First-principles data

Task: estimate the r²SCAN+rVV10 result for amorphous silicon lanthanum oxide (La/(Si+La) = 0.07) (remark: a learned potential made the glass; the cells have voids).
Answer: mean Born effective charge of lanthanum 3.60 e, mean Born effective charge of oxygen -1.64 e and mean Born effective charge of silicon 3.21 e

Q: What does r²SCAN+rVV10 give for amorphous SiTaHfOx (Si:Ta:Hf = 51:31:18) (remark: a learned potential made the glass)?
A: The mean Born effective charge of hafnium is 4.65 e, the mean Born effective charge of oxygen is -1.98 e, the mean Born effective charge of silicon is 3.58 e and the mean Born effective charge of tantalum is 5.12 e.

Q: What does r²SCAN+rVV10 give for amorphous La64Mg29Si7 oxide (remark: a learned potential made the glass)?
A: The mean Born effective charge of lanthanum is 4.00 e, the mean Born effective charge of magnesium is 1.97 e, the mean Born effective charge of oxygen is -2.40 e and the mean Born effective charge of silicon is 3.05 e.

Task: estimate the r²SCAN+rVV10 result for amorphous Si-Mg-B-O-N (cation ratio Si:Mg:B = 69:23:8, N/(N+O) = 0.05) (remark: a learned potential made the glass).
Answer: mean Born effective charge of boron 2.19 e, mean Born effective charge of magnesium 2.01 e, mean Born effective charge of nitrogen -1.94 e, mean Born effective charge of oxygen -1.66 e and mean Born effective charge of silicon 3.18 e

Q: What does r²SCAN+rVV10 give for amorphous AlTiTaOx (Al:Ti:Ta = 52:35:13) (remark: a learned potential made the glass)?
A: The mean Born effective charge of aluminum is 3.10 e, the mean Born effective charge of oxygen is -2.19 e, the mean Born effective charge of tantalum is 5.71 e and the mean Born effective charge of titanium is 4.54 e.

Task: estimate the r²SCAN+rVV10 result for amorphous SiBYOx (Si:B:Y = 70:15:15) (remark: a learned potential made the glass).
Answer: mean Born effective charge of boron 2.19 e, mean Born effective charge of oxygen -1.69 e, mean Born effective charge of silicon 3.26 e and mean Born effective charge of yttrium 3.50 e

Task: estimate the r²SCAN+rVV10 result for amorphous SiKBOx (Si:K:B = 55:30:15) (remark: a learned potential made the glass).
Answer: mean Born effective charge of boron 2.10 e, mean Born effective charge of potassium 1.18 e, mean Born effective charge of oxygen -1.58 e and mean Born effective charge of silicon 3.02 e

Task: estimate the r²SCAN+rVV10 result for amorphous LaSrOx (La:Sr = 58:42) (remark: a learned potential made the glass).
Answer: mean Born effective charge of lanthanum 3.88 e, mean Born effective charge of oxygen -2.53 e and mean Born effective charge of strontium 2.41 e

Q: What does r²SCAN+rVV10 give for amorphous B0.5N0.5:H (24 at.% H, density 3.210 g/cm³) (remark: a learned potential made the glass; the glass is under strong stress)?
A: The mean Born effective charge of boron is 1.92 e, the mean Born effective charge of hydrogen is 0.16 e and the mean Born effective charge of nitrogen is -2.01 e.

Task: estimate the r²SCAN+rVV10 result for amorphous Si0.568N0.432:H (26 at.% H, density 2.024 g/cm³) (remark: a learned potential made the glass).
Answer: mean Born effective charge of hydrogen -0.33 e, mean Born effective charge of nitrogen -2.54 e and mean Born effective charge of silicon 2.16 e

Q: What does r²SCAN+rVV10 give for amorphous Si-Y-O-N (cation ratio Si:Y = 77:23, N/(N+O) = 0.47) (remark: a learned potential made the glass)?
A: The mean Born effective charge of nitrogen is -2.37 e, the mean Born effective charge of oxygen is -2.02 e, the mean Born effective charge of silicon is 3.22 e and the mean Born effective charge of yttrium is 3.66 e.

Task: estimate the r²SCAN+rVV10 result for amorphous ZrLaSiYOx (Zr:La:Si:Y = 39:22:20:19) (remark: a learned potential made the glass).
Answer: mean Born effective charge of lanthanum 4.20 e, mean Born effective charge of oxygen -2.35 e, mean Born effective charge of silicon 3.30 e, mean Born effective charge of yttrium 3.84 e and mean Born effective charge of zirconium 4.88 e

Task: estimate the r²SCAN+rVV10 result for amorphous Si-Al-O-N (cation ratio Si:Al = 57:43, N/(N+O) = 0.1) (remark: a learned potential made the glass).
Answer: mean Born effective charge of aluminum 2.74 e, mean Born effective charge of nitrogen -2.02 e, mean Born effective charge of oxygen -1.73 e and mean Born effective charge of silicon 3.20 e

Task: estimate the r²SCAN+rVV10 result for amorphous TiNbLaOx (Ti:Nb:La = 62:24:14) (remark: a learned potential made the glass).
Answer: mean Born effective charge of lanthanum 4.59 e, mean Born effective charge of niobium 6.15 e, mean Born effective charge of oxygen -2.61 e and mean Born effective charge of titanium 5.18 e